Computed values

Formula; Space group; System; Functional; Remark; Result
C16H16CuN2S4; P21/c; -; r²SCAN+rVV10; -; theoretical min. direct gap 1.90 eV
ZrPdAu4; C2/m; -; r2SCAN; -; "real relative permittivity (n² − k²) at 633 nm 2.8; imaginary part of the dielectric function at 633 nm 20"
monoclinic RuGdO4; P21/c, monoclinic; (001) slab, 10.8 Å slab; PBEsol; "not the ground state; doubtful"; theoretical bandgap energy 0.00 eV
D019 MoCo3; P63/mmc; -; r2SCAN; -; net magnetic moment μ 0.48 μB per atom